[r2SCAN + spin-orbit coupling] Ba2GdSbO6 (R-3, No. 148): spin magnetization μ₀M = 0.53 T
[r2SCAN + spin-orbit coupling] VFeZn2 (I4/mmm): spin magnetization μ₀M = 0.21 T
[r2SCAN + spin-orbit coupling] yttrium manganese ruthenium boride (Y2MnRu5B2) (P4/mbm, No. 127): spin magnetization μ₀M = 0.18 T
[r2SCAN + spin-orbit coupling] LaFe2GeSi (I4mm): spin magnetization μ₀M = 0.69 T
[r2SCAN + spin-orbit coupling] Ca2Ni16Ga (R3m): spin magnetization μ₀M = 0.41 T
[r2SCAN + spin-orbit coupling] Fe-Al compound Fe5Al (Cmmm, No. 65): spin magnetization μ₀M = 2.08 T
[r2SCAN + spin-orbit coupling] Co-Ir-Pt compound CoIr6Pt (C2/m, No. 12): spin magnetization μ₀M = 0.26 T
[r2SCAN + spin-orbit coupling] Fe-Co-Al compound Fe2Co2Al7 (C2/m, No. 12): spin magnetization μ₀M = 0.41 T
[r2SCAN + spin-orbit coupling] Mg4FeRh5 (P4/mmm): spin magnetization μ₀M = 0.36 T
[r2SCAN + spin-orbit coupling] scandium cobalt tin germanide (ScCo4Sn4Ge2) (I-42m, No. 121): spin magnetization μ₀M = 0.07 T
[r2SCAN + spin-orbit coupling] full-Heusler Co2CrGe: spin magnetization μ₀M = 1.01 T
[r2SCAN + spin-orbit coupling] Sc-Co-Ni compound Sc3CoNi8 (R3m, No. 160): spin magnetization μ₀M = 0.23 T